DFT-r2SCAN run on ZnPtTi in P6_3/mmc finished: states at Fermi level with spin-orbit coupling = 0.44 per eV per atom, cohesive energy with spin-orbit coupling = 4.49 eV/atom
DFT-r2SCAN run on ZnAuPtMn in P4mm finished: states at Fermi level with spin-orbit coupling = 0.27 per eV per atom
DFT-r2SCAN run on Am4YN5 in I4/m finished: states at Fermi level with spin-orbit coupling = 1.12 per eV per atom
DFT-r2SCAN run on Zn2PtSr in R3m finished: states at Fermi level with spin-orbit coupling = 0.45 per eV per atom
DFT-r2SCAN run on Au2PdV in P2_1/m finished: states at Fermi level with spin-orbit coupling = 0.51 per eV per atom
r2SCAN+rVV10 run on Y5Te4S in I4/mmm finished: states at Fermi level with spin-orbit coupling = 0.40 per eV per atom
DFT-r2SCAN run on Cu4SrSbP2 in P4/mmm finished: states at Fermi level with spin-orbit coupling = 0.31 per eV per atom
DFT-r2SCAN run on Cd2NaFr3F9 in P-3m1 finished: states at Fermi level with spin-orbit coupling = 0.41 per eV per atom